F9 K3 Mg2 Mn1 (P-3m1)
functional: r²SCAN+U
Mg–F nearest-neighbor distance: 1.98 Å
Mn–F nearest-neighbor distance: 2.10 Å
K–F nearest-neighbor distance: 2.85 Å

C24H28N2 (P-1)
functional: r²SCAN+rVV10
computed electronic band gap: 1.66 eV

Dy1 Rb1 S2 (R-3m), chlorine-on-sulfur substitution, at the allowed chemical potentials that minimize its formation energy
functional: r²SCAN+rVV10 with HSE06 band edges
formation energy (charge +1, Fermi level at VBM): -1.93 eV
formation energy (charge 0, Fermi level at VBM): 1.21 eV

F2 Pt1 S6 (C2/m)
functional: HLE16
direction-averaged hole mass m_h (harmonic mean): 1.796 m_0

K2PaF7(11-1) [C2/c]/Cu2WS4(001) [I-42m] heterojunction
functional: r²SCAN+rVV10 with HSE06 band edges
valence-band edge of K2PaF7 above that of Cu2WS4: -3.06 eV
conduction-band edge of K2PaF7 above that of Cu2WS4: 0.56 eV

F2 K1 N1 O1 (Pnma)
functional: r²SCAN shifted to the HSE06 gap
RI (long-wavelength limit): 1.58
high-frequency dielectric constant ε_∞: 2.51
refractive index n (λ = 589 nm): 1.62
birefringence Δn at long wavelengths: 0.123
birefringence at a wavelength of 589 nm: 0.139
ν_d: 22

Y3RuPd2 (P4/mmm)
functional: r2SCAN
average Bader volume per Y atom: 15.1 Å^3
average Bader volume per Ru atom: 26.3 Å^3
average Bader volume per Pd atom: 26.4 Å^3

Cl2 Fe2 Mg1 Mo2 O8 (C2/m)
functional: r²SCAN+U
bulk modulus K: 58 GPa

a-Se-Sb-As (25 at.% Sb and 14 at.% As, balance Se)
functional: r²SCAN+rVV10
remark: a learned potential made the glass
mean Born charge of As: 1.92 e
mean Born charge of Sb: 3.19 e
mean Born charge of Se: -1.76 e

Fe5 Pd2 Pt5 (C2/m)
functional: r2SCAN
average Bader volume per Fe atom: 10.4 Å^3
average Bader volume per Pd atom: 15.0 Å^3
average Bader volume per Pt atom: 17.7 Å^3

Ba2 La4 O2 Sb3 (I4/mmm)
functional: r²SCAN+rVV10
magnitude of C_Q(La): 57.5 MHz
highest ν_NQR(La): 12.2 MHz
oxygen electric field gradient (V_zz): 0.48 ×10²¹ V/m²
asymmetry parameter of the electric field gradient at O: 0.00
magnitude of C_Q(O): 0.298 MHz
highest ν_NQR(O): 0.089 MHz

Au1 Ca1 Cu4 (F-43m)
functional: r2SCAN
shear modulus G: 35.2 GPa
Young's modulus: 95.2 GPa
Poisson ratio: 0.35
density: 9.18 g/cc
bulk modulus −V(∂P/∂V): 109 GPa
elastic anisotropy index Aᵁ: 0.01

Ca3 N2 (C2/m)
functional: derived from diffusion Monte Carlo on cohesion (with LDA's fixed nodes) and from the RPA on formation and cohesion (on r²SCAN's orbitals)
RPA underestimation of the cohesive energy: 0.23 eV atom⁻¹

InSb(110) [F-43m]/RbHoSe2(10-14) [R-3m] heterojunction
functional: r²SCAN+rVV10 with HSE06 band edges
remark: 4f levels left out
valence-band edge of InSb above that of RbHoSe2: 1.13 eV
conduction-band edge of InSb above that of RbHoSe2: -1.34 eV

Cd3 Cl3 P1 (Pnma)
functional: r2SCAN
r2SCAN band gap before spin-orbit correction: 2.31 eV
expt.: Cd3 Cl3 P1 (phase not stated): optical gap 2.7 eV (UV-visible absorption)

Ca3CuIrO6 (C2/c)
functional: r2SCAN
stiffness coefficient c46: 5.8 GPa